DFT results

When LaAuSb2 [I4/mmm] is calculated with r2SCAN+rVV10 (remark: metallic, and in good metals electrons carry most of the heat), the bulk over shear modulus is 2.06, the longitudinal sound speed is 3.65 km/s, the transverse sound speed is 1.98 km/s, the mean sound speed is 2.21 km/s, the Debye temperature is 222 K and the minimum lattice thermal conductivity is 0.48 W/(m K).
When LaTi2Ni2 [I4/mmm] is calculated with r²SCAN (remark: metallic, and in good metals electrons carry most of the heat), the bulk over shear modulus is 2.93, the longitudinal sound speed is 4.76 km/s, the transverse sound speed is 2.30 km/s, the mean sound speed is 2.59 km/s, the Debye temperature is 293 K and the minimum lattice thermal conductivity is 0.75 W/(m K).